CaC6 (Pm-3m), on the lattice of CaB6 | LDA | DOS within ~0.2 eV of E_F: 0.355 states/eV per atom
SrZrCo4Ge4 (C2/m) | PBE | DOS within ~0.2 eV of E_F: 0.654 states/eV per atom